Computed values

According to GGA-PBEsol, Ir1 Si3 Ti2 (space group P4/mmm) has a unit cell volume (Z = 1) of 82.88 Å³.
At the HSEsol level, In2Ga3PAs4 (space group R3m) shows a unit cell volume (hexagonal axes) of 716.6 Å³, a number of atoms in the cell of 30 and a volume per atom of 23.89 Å³.